DFT results

[r²SCAN+rVV10] Y5As4Te [Immm]: elastic constant (C11) = 152 GPa, elastic constant (C12) = 23.9 GPa, elastic constant (C13) = 67.3 GPa, elastic constant (C22) = 194 GPa, elastic constant (C23) = 23.5 GPa, elastic constant (C33) = 150 GPa
[r2SCAN] Cu4Al [I4/m]: elastic constant (C11) = 205 GPa, elastic constant (C12) = 112 GPa, elastic constant (C13) = 144 GPa, elastic constant (C33) = 175 GPa, elastic constant (C44) = 101 GPa, elastic constant (C66) = 62.5 GPa
[r²SCAN+U] MgCr2Ge4O12 [C2]: elastic constant (C44) = 56.5 GPa, elastic constant (C55) = 79.8 GPa, elastic constant (C66) = 88.9 GPa, elastic constant (C15) = 21.4 GPa, elastic constant (C25) = -15.4 GPa, elastic constant (C35) = 0.3 GPa
[r²SCAN+U] AmMoO4 [C2/c]: elastic constant (C44) = 59.9 GPa, elastic constant (C55) = 66.5 GPa, elastic constant (C66) = 55.0 GPa, elastic constant (C15) = 6.5 GPa, elastic constant (C25) = -0.2 GPa, elastic constant (C35) = -15.7 GPa
[r²SCAN+U] V4OF11 [P1]: elastic constant (C24) = 14.5 GPa, elastic constant (C25) = -0.8 GPa, elastic constant (C26) = -4.4 GPa, elastic constant (C34) = 16.2 GPa, elastic constant (C35) = 4.6 GPa, elastic constant (C36) = -0.9 GPa
[r2SCAN] Nb3Mo2Pd [P4/mmm]: elastic constant (C11) = 347 GPa, elastic constant (C12) = 160 GPa, elastic constant (C13) = 139 GPa, elastic constant (C33) = 322 GPa, elastic constant (C44) = 41.7 GPa, elastic constant (C66) = 44.0 GPa
[r²SCAN+U+rVV10] Rb2VBr2Cl4 [I4/mmm]: elastic constant (C11) = 34.1 GPa, elastic constant (C12) = 7.4 GPa, elastic constant (C13) = 13.7 GPa, elastic constant (C33) = 26.2 GPa, elastic constant (C44) = 12.5 GPa, elastic constant (C66) = 2.5 GPa
[r2SCAN] Pd3S8 [R-3]: elastic constant (C11) = 106 GPa, elastic constant (C12) = 68.4 GPa, elastic constant (C13) = 54.0 GPa, elastic constant (C33) = 116 GPa, elastic constant (C44) = 24.5 GPa, elastic constant (C14) = -10.0 GPa